Q: What does r²SCAN+U+rVV10 shifted to the HSE06 gap give for γ-FeO(OH) (Cmc21)?
A: The refractive index in the long-wavelength limit is 2.05, the electronic dielectric constant is 4.19, the real part of the complex refractive index at 589 nm is 2.14, the static electronic birefringence is 0.261, the double refraction for 589 nm light is 0.334 and the Abbe number is 15.
As measured, it has a refractive index of 1.94 (lepidocrocite, γ, at 589 nm, least principal value). As measured, FeO(OH) (goethite, Pnma) has a size of the birefringence of 0.14 (at 589 nm).

Q: What does r²SCAN shifted to the HSE06 gap give for SrCuF5 (No. 15)?
A: The refractive index in the long-wavelength limit is 1.60, the electronic dielectric constant is 2.55, the real part of the complex refractive index at 589 nm is 1.65, the static electronic birefringence is 0.160, the double refraction for 589 nm light is 0.219 and the Abbe number is 14.

Task: estimate the r²SCAN+rVV10 shifted to the HSE06 gap result for Cs2YP2S7 (No. 5).
Answer: refractive index in the long-wavelength limit 2.15, electronic dielectric constant 4.63, real part of the complex refractive index at 589 nm 2.23, static electronic birefringence 0.110, double refraction for 589 nm light 0.130 and Abbe number 19

Task: estimate the r²SCAN+rVV10 shifted to the HSE06 gap result for Li3VO4·8H2O (No. 1).
Answer: refractive index in the long-wavelength limit 1.57, electronic dielectric constant 2.48, real part of the complex refractive index at 589 nm 1.59, static electronic birefringence 0.008, double refraction for 589 nm light 0.008 and Abbe number 40